Computed values

Task: estimate the r2SCAN result for FrTlF2 [C2/m].
Answer: electron mass (along b) 0.51 m_e, electron mass (along a) 0.63 m_e and electron mass (normal to the ab plane) 0.89 m_e